Simulation summary

Compound; Space group; Case; Method; Remark; Result
BeK4P2; R-3m; Ni substitutional on Be (Ni_Be), under the most favorable growth conditions for the defect; r2SCAN+rVV10 with HSE06 band edges; further charges may be stable; "formation energy at the VBM for charge state +2 0.72 eV; formation energy at the VBM for charge state +1 0.40 eV; formation energy at the VBM for charge state 0 0.27 eV; formation energy at the VBM for charge state -1 2.04 eV; formation energy at the VBM for charge state -2 4.82 eV"
Cd4BeS5; I-4; Li on Be's site, in the growth that favours it most; r2SCAN with HSE06 band edges; -; "formation energy at the VBM for charge state +1 0.97 eV; formation energy at the VBM for charge state -1 1.68 eV"